{"compound": "TmNi₂Si₂", "space_group": "I4/mmm", "method": "r²SCAN", "remark": "4f moments left out", "net magnetic moment per formula unit [μB]": 0.00}
{"compound": "Na₂Bi₃Sc₂TiOs₃O₁₈", "space_group": "P3", "method": "HSE", "net magnetic moment per formula unit [μB]": 0.00}
{"compound": "ScZr₂V", "space_group": "Pmm2", "method": "r²SCAN", "remark": "another spin order may be lower", "net magnetic moment per formula unit [μB]": 1.7}
{"compound": "MnNi₂", "space_group": "C2/m", "method": "GGA-PBEsol", "remark": "not the ground state", "net magnetic moment per formula unit [μB]": 4.11}
{"compound": "TaFeNi₂", "space_group": "P4/mmm", "method": "GGA-PBEsol", "net magnetic moment per formula unit [μB]": 0.80}
{"compound": "ThPt4Ge12", "space_group": "Im-3", "method": "r²SCAN", "net magnetic moment per formula unit [μB]": 0.00}
{"compound": "CaLa₂B₂N₄", "space_group": "Immm", "method": "r²SCAN+rVV10", "net magnetic moment per formula unit [μB]": 0.00}
{"compound": "Li₆Pb₂O₅", "space_group": "C2/m", "method": "r²SCAN", "net magnetic moment per formula unit [μB]": 0.00}
{"compound": "HfSeS", "space_group": "P3m1", "method": "r²SCAN", "net magnetic moment per formula unit [μB]": 0.00}
{"compound": "Fe₅Si₂B", "space_group": "I4/mcm", "method": "GGA-PBEsol", "remark": "the magnetic order is undecided", "net magnetic moment per formula unit [μB]": 7.69}
{"compound": "CsHBr₂", "space_group": "Cmce", "method": "r²SCAN+rVV10", "net magnetic moment per formula unit [μB]": 0.00}
{"compound": "K₂NaMgP", "space_group": "P4/nmm", "method": "r²SCAN+rVV10", "net magnetic moment per formula unit [μB]": 0.00}
{"compound": "Cs3Bi3USe8", "space_group": "R-3m", "method": "r²SCAN+rVV10", "net magnetic moment per formula unit [μB]": 0.00}
{"compound": "RbLiCoO₂", "space_group": "Cccm", "method": "PBE+U", "net magnetic moment per formula unit [μB]": 0.00}
{"compound": "O3-NiO₂", "method": "r²SCAN", "net magnetic moment per formula unit [μB]": 0.00}
{"compound": "Li₅PtO₆", "space_group": "C2/m", "method": "r²SCAN", "net magnetic moment per formula unit [μB]": 0.00}